DFT results

Task: estimate the r2SCAN result for Sr$_{4}$NaF$_{10}$ [C2/m, No. 12].
Answer: spontaneous magnetization 0.050 T

Q: What does PBEsol give for PtRhFe [I4mm, No. 107] (remark: not the ground state)?
A: The lattice parameter along the a axis is 2.688 angstrom, the c is 11.06 angstrom, the theoretical density is 14.70 g/cm^3, the nearest-neighbor distance averaged over all atoms is 2.580 angstrom and the mean separation ⟨d⟩ between rhodium and its 12 closest neighbors is 2.670 angstrom.

Task: estimate the PET-OMat-S (machine-learned potential) result for GaPt$_{2}$Ag [I4/mmm, No. 139].
Answer: lowest optical-branch frequency at the BZ center (negative for an imaginary mode) 85.34 cm^-1

Task: estimate the HSE06 result for oxygen substituting for bismuth in BiAgCa [P6$_{3}$mc, No. 186].
Answer: (0/-1) charge transition level above the VBM 0.00 eV and (0/-1) charge transition level below the CBM 0.13 eV

Q: What does rev-vdW-DF2 give for InAsSe [Pnma, No. 62]?
A: The theoretical density is 5.54 g/cm^3.

Task: estimate the r2SCAN result for Au$_{6}$Pd$_{7}$Ca$_{4}$ [Im$\bar{3}$m, No. 229].
Answer: plasma frequency 4.04 eV, √⟨v_F²⟩ 6.68 ×10⁵ m/s and electrical resistivity times electron MFP 21.3 ×10⁻¹⁶ Ω m²

Q: What does r²SCAN+rVV10 give for Bi$_{4}$Pd$_{3}$RhBa$_{2}$ [P$\bar{4}$m2, No. 115]?
A: The plasma frequency is 4.06 eV, the √⟨v_F²⟩ is 5.28 ×10⁵ m/s, the electrical resistivity times electron MFP is 17.1 ×10⁻¹⁶ Ω m², the minimum unscreened plasma frequency is 1.39 eV, the Drude plasma energy (maximum over directions) is 4.87 eV and the resistivity–mean free path product along the best axis is 12.1 ×10⁻¹⁶ Ω m².

Task: estimate the r²SCAN+rVV10 result for InSbSe [Pnma, No. 62].
Answer: cell volume per atom 31.4 A^3/atom